Calculated properties

1. (111) Mn₁₁Pd₂₁ surface (P4/mmm, no. 123): RPBE (remark: on the Mn7Pd9 side of (111), next to Mn and Pd) energy of O2's fragments side by side in RPBE -4.71 eV